Formula & Symmetry & Theory & Result \\
\hline
Hf2PdN & #63 & r²SCAN & 11 component of the elastic stiffness tensor in Voigt notation 301 GPa; 12 component of the elastic stiffness tensor in Voigt notation 131 GPa; 13 component of the elastic stiffness tensor in Voigt notation 134 GPa; 22 component of the elastic stiffness tensor in Voigt notation 290 GPa; 23 component of the elastic stiffness tensor in Voigt notation 178 GPa; 33 component of the elastic stiffness tensor in Voigt notation 334 GPa \\
Y4CTe2S & #10 & r²SCAN & 11 component of the elastic stiffness tensor in Voigt notation 146 GPa; 12 component of the elastic stiffness tensor in Voigt notation 37.6 GPa; 13 component of the elastic stiffness tensor in Voigt notation 51.8 GPa; 22 component of the elastic stiffness tensor in Voigt notation 156 GPa; 23 component of the elastic stiffness tensor in Voigt notation 52.6 GPa; 33 component of the elastic stiffness tensor in Voigt notation 151 GPa \\
monoclinic NiCo2Se4 & - & r²SCAN & 46 component of the elastic stiffness tensor in Voigt notation -0.4 GPa \\
Ca2NiTeO6 & P21/c & r2SCAN+U & 46 component of the elastic stiffness tensor in Voigt notation 1.1 GPa \\
RbCaCuH4 & #11 & r²SCAN & 46 component of the elastic stiffness tensor in Voigt notation -0.2 GPa \\
MgCuAu4 & C2/m & r²SCAN & 46 component of the elastic stiffness tensor in Voigt notation -3.2 GPa \\
AcMgAgP2 & #156 & r²SCAN & 11 component of the elastic stiffness tensor in Voigt notation 131 GPa; 12 component of the elastic stiffness tensor in Voigt notation 37.1 GPa; 13 component of the elastic stiffness tensor in Voigt notation 43.5 GPa; 33 component of the elastic stiffness tensor in Voigt notation 136 GPa; 44 component of the elastic stiffness tensor in Voigt notation 38.1 GPa; 14 component of the elastic stiffness tensor in Voigt notation 5.4 GPa \\
La6Au2ON & #14 & r2SCAN+rVV10 & 11 component of the elastic stiffness tensor in Voigt notation 109 GPa; 12 component of the elastic stiffness tensor in Voigt notation 58.1 GPa; 13 component of the elastic stiffness tensor in Voigt notation 54.7 GPa; 22 component of the elastic stiffness tensor in Voigt notation 111 GPa; 23 component of the elastic stiffness tensor in Voigt notation 58.0 GPa; 33 component of the elastic stiffness tensor in Voigt notation 107 GPa \\